First-principles data

Task: estimate the r²SCAN+rVV10 result for calcium aluminum phosphide (Ca3AlP3) (space group P-1).
Answer: first-neighbor distance r(Al–P) 2.33 angstrom and first-neighbor distance r(Ca–P) 2.76 angstrom

Task: estimate the r²SCAN result for Sr3Zn4In2 intermetallic (space group C2/m).
Answer: worst-axis ρ_0λ 29.3 ×10⁻¹⁶ Ω m²

Q: What does r²SCAN+U give for nickel tin fluoride (NiSnF6) (space group R-3)?
A: The calculated direct band gap is 4.53 eV and the calculated band gap with SOC is 4.48 eV.

Q: What does r²SCAN+SOC give for La3Al2CrO9 (space group P-3m1)?
A: The orbital moment of Cr for a-axis magnetisation is -0.022 Bohr magnetons.

Q: What does GGA-PBEsol give for a (1 1 0)-oriented surface of Zr2TiAu intermetallic (space group P4/mmm) (6.6 Å thick film)?
A: The work function Φ is 3.91 eV.

Q: What does r²SCAN give for calcium phosphide (CaP5) (space group P21/m)?
A: The absorption cross section per unit volume of a small sphere in water from 400 to 700 nm is 8.3 μm²/μm³ and the absorption cross section per unit volume of a small sphere in water from 700 to 1350 nm is 4.0 μm²/μm³.

Task: estimate the r²SCAN+U result for ZnCoF6 (space group R-3).
Answer: formation energy -2.07 eV atom⁻¹

Q: What does PET-OMAD-S (machine-learned potential) give for Sr2SbI (space group R-3m)?
A: The K_0 is 21 GPa.

Task: estimate the r²SCAN result for PrRu2Al10 intermetallic (space group Cmcm).
Answer: interband ε_2 at 0.5 eV 42, interband ε_2 at 0.75 eV 38, interband ε_2 at 1 eV 31, interband ε_2 at 1.25 eV 28, interband ε_2 at 1.5 eV 26 and interband ε_2 at 2 eV 34

Task: estimate the r²SCAN result for Sr2HoSbO6 (space group P21/c).
Answer: effective hole mass along a direction tilted 3° from the c axis 6.3 mₑ, hole effective mass at 3° from the a* axis 7.4 mₑ and m*_h,b 7.6 mₑ

Q: What does r²SCAN+SOC give for mobile holes (h⁺) in ZnSeO3 (space group Pnma)?
A: The peak relaxation-time-normalized power factor at 300 K is 14 ×10¹⁰ W/(m K² s), the peak relaxation-time-normalized power factor at 600 K is 32 ×10¹⁰ W/(m K² s) and the peak relaxation-time-normalized power factor at 900 K is 40 ×10¹⁰ W/(m K² s).

Q: What does r²SCAN+rVV10 give for ordered TiTe0.5Se1.5 (space group C2/m)?
A: The cell volume per atom is 23.6 Å³/atom.

Q: What does r²SCAN give for the (110) surface of NiCuAl2 (space group Fm-3m) (4.1 Å film) (remark: doubtful)?
A: The work function Φ is 4.78 eV.

Task: estimate the r²SCAN result for MoZn2Al intermetallic (space group P4/mmm) ([100]–[001] shear strain: +4.5%).
Answer: electronic density of states near the Fermi level (within about 0.2 eV) 0.553 states/eV per atom, mean carrier speed at the Fermi energy 3.755 10⁵ m/s, strain energy 9.911 meV per atom and shear stress component 4.902 GPa

Task: estimate the r²SCAN result for scandium zirconium phosphide (Sc3ZrP4) (space group Cmmm).
Answer: real dielectric function ε_1(633 nm) 9.0 and ε_2 at 633 nm 10

Q: What does HSE06 give for Cs2Pt intermetallic (space group P63/mmc)?
A: The calculated band gap is 2.57 eV.

Q: What does r²SCAN give for LaIr4Zn8 intermetallic (space group I4/mmm)?
A: The first-neighbor distance r(Ir–Zn) is 2.57 angstrom, the d_NN(Zn–Zn) is 2.68 angstrom and the first-neighbor distance r(La–Zn) is 2.94 angstrom.

Q: What does r²SCAN give for HfAgB (space group Cmcm)?
A: The mean Bader atomic volume of hafnium is 12.9 Å3, the mean Bader atomic volume of silver is 18.5 Å3 and the mean Bader atomic volume of boron is 10.6 Å3.

Q: What does r²SCAN give for Sc6PtSn2 intermetallic (space group P-62m)?
A: The volume dependence of the magnetic moment, ∂ln m/∂ln V is -1.36 and the K is 76.8 GPa.

Task: estimate the HSE06+SOC result for n-type carriers in cesium palladium hydride (Cs2PdH4) (space group P42/mnm).
Answer: maximum S²σ/τ at 300 K for abs(S) ≥ 100 μV/K 9.3 ×10¹⁰ W/(m K² s)

Q: What does r²SCAN give for strontium aluminum tungsten oxide (Sr3Al2WO9) (space group P-3m1) (temp. 600 K)?
A: The 50% thermal conductivity accumulation frequency is 93 cm⁻¹ and the 90% thermal conductivity accumulation frequency is 371 cm⁻¹.

Q: What does r²SCAN give for BaMgAu2Zn (space group I-4m2)?
A: The cell volume per atom is 23.9 Å³/atom.

Q: What does r²SCAN with HSE06 band edges give for palladium-site vanadium in calcium palladium oxide (Ca2PdO4) (space group Pbam) (remark: further charges may be stable)?
A: The unpaired electron count at charge +1 is 0.00 and the unpaired electron count at charge 0 is 1.

Task: estimate the r²SCAN result for fcc PdH.
Answer: cell parameter a 4.102 angstrom
Experimentally, it has a = 4.1 Å (NaCl type, approximate value).